formula & space group & functional & result \\
\hline
molybdenum dioxydibromide & #9 & r²SCAN+rVV10 & electron effective mass for density of states calculations 2.73 m_e; electron effective mass in the lightest direction 0.46 m_e; CB to CB+1 separation ΔE at the CBM k-point 0.20 eV; hole density-of-states effective mass 4.61 m_e; minimum eigenvalue of the hole effective-mass tensor 0.73 m_e; hole effective mass in the heaviest direction 17.2 m_e \\
Ba$_5$Au$_2$O$_8$ & #139 & r2SCAN & electron effective mass for density of states calculations 0.65 m_e; electron effective mass in the lightest direction 0.47 m_e; m*$_e$ along the heaviest axis 1.39 m_e; CB to CB+1 separation ΔE at the CBM k-point 0.93 eV; hole density-of-states effective mass 2.56 m_e; minimum eigenvalue of the hole effective-mass tensor 1.59 m_e \\
CaInSeBr$_3$ & #156 & r²SCAN+rVV10 & electron effective mass for density of states calculations 0.37 m_e; electron effective mass in the lightest direction 0.21 m_e; m*$_e$ along the heaviest axis 1.65 m_e; CB to CB+1 separation ΔE at the CBM k-point 2.98 eV; hole density-of-states effective mass 6.31 m_e; minimum eigenvalue of the hole effective-mass tensor 2.46 m_e \\
cubic K$_2$Sn$_2$O$_3$ & - & r²SCAN+rVV10 & electron effective mass for density of states calculations 2.46 m_e; electron effective mass in the lightest direction 0.91 m_e; m*$_e$ along the heaviest axis 0.91 m_e; CB to CB+1 separation ΔE at the CBM k-point 0.22 eV; hole density-of-states effective mass 0.24 m_e; minimum eigenvalue of the hole effective-mass tensor 0.25 m_e \\
YGeTe3 & R-3 & r²SCAN+D4 & electron effective mass for density of states calculations 2.80 m_e; smallest splitting between the lowest and next conduction bands near the conduction band minimum 0.75 eV; electron effective mass in the lightest direction 0.42 m_e; CB to CB+1 separation ΔE at the CBM k-point 0.85 eV; hole density-of-states effective mass 2.14 m_e; minimum energy spacing between the highest and second-highest valence bands near the band edge 0.00 eV \\
Ba2ZrPoO6 & R-3 & r2SCAN & electron effective mass for density of states calculations 1.34 m_e; electron effective mass in the lightest direction 0.49 m_e; m*$_e$ along the heaviest axis 0.59 m_e; CB to CB+1 separation ΔE at the CBM k-point 0.37 eV; hole density-of-states effective mass 0.71 m_e; minimum eigenvalue of the hole effective-mass tensor 0.45 m_e \\
InGaS$_3$ & #36 & r²SCAN+rVV10 & electron effective mass for density of states calculations 0.25 m_e; electron effective mass in the lightest direction 0.24 m_e; m*$_e$ along the heaviest axis 0.28 m_e; CB to CB+1 separation ΔE at the CBM k-point 0.61 eV; hole density-of-states effective mass 3.73 m_e; minimum eigenvalue of the hole effective-mass tensor 0.58 m_e \\
perovskite barium zirconium trisulfide & #62 & r²SCAN+rVV10 & electron effective mass for density of states calculations 0.52 m_e; electron effective mass in the lightest direction 0.26 m_e; m*$_e$ along the heaviest axis 0.58 m_e; CB to CB+1 separation ΔE at the CBM k-point 0.07 eV; hole density-of-states effective mass 3.36 m_e; minimum eigenvalue of the hole effective-mass tensor 1.52 m_e \\